formula; space group; case; theory; result
BaDy2NiO5; Immm; (100) surface, ending in BaDy2NiO5 over BaDy2NiO5; r²SCAN+U; surface formation energy 1.37 J m-2
Er3Cu4Sn4; Immm; -; r²SCAN; "main component V_zz of the EFG tensor at Cu -1.83 ×10²¹ V/m²; copper electric field gradient (EFG) asymmetry parameter 0.71; magnitude of C_Q(Cu) 9.74 MHz; highest zero-field quadrupole resonance frequency of the Cu nuclei 5.26 MHz"